Calculated properties

| compound | space group | theory | result |
|---|---|---|---|
| tungsten mononitride | P6_3mc | PBE | unit cell volume (4 atoms) 47.63 Å³ |
| palmierite-type barium orthovanadate | - | HSE06 | unit cell volume (hexagonal axes) 620.5 Å³; number of atoms in the cell 39 |
| PbSiO4 | F-43m | PBE | unit cell volume 595.4 Å³; number of formula units Z 4 |
| Y2NiRh | P4/mmm | r2SCAN | unit cell volume 78.40 Å³; number of atoms in the cell 4; volume per atom 19.60 Å³ |
| NiMnIn2O6 | R3 | r²SCAN+U | unit cell volume (hexagonal axes) 327.3 Å³; number of atoms in the cell 30 |
| ZrPt2S4Se2 | P3m1 | r²SCAN+rVV10 | unit cell volume 187.9 Å³; number of formula units Z 1; volume per atom 20.87 Å³ |
| La3YO6 | Ia-3 | r2SCAN | unit cell volume (80 atoms) 1402 Å³ |
| (C2H4O2)2(Cl2) | P-1 | r²SCAN+D4 | unit cell volume 208.1 Å³; number of atoms in the cell 18 |
| Li2WBr6 | R-3 | r²SCAN+U+rVV10 | unit cell volume (hexagonal axes) 693.4 Å³; number of atoms in the cell 27 |
| Ga3B2As4Sb | Cm | PET-MAD-S 1.6 (machine-learned potential) | unit cell volume (20 atoms) 394.6 Å³; volume per atom 19.73 Å³ |
| Be2Zr | Cmmm | PET-OMAD-S (machine-learned potential) | unit cell volume (Z = 2) 80.10 Å³; volume per atom 13.35 Å³ |
| antiperovskite Co3InN | - | r2SCAN | unit cell volume 55.80 Å³; number of formula units Z 1; volume per atom 11.16 Å³ |
| BiB2O3F3 | Cm | HSE06 | unit cell volume 195.7 Å³; number of atoms in the cell 18; volume per atom 10.87 Å³ |
| La3NiZn3 | Imm2 | r2SCAN | unit cell volume (Z = 2) 342.2 Å³ |
| Ta4CN | C2/m | r2SCAN | unit cell volume (12 atoms) 162.7 Å³ |
| TaAg | Pm-3m | PBEsol | unit cell volume (Z = 1) 34.47 Å³ |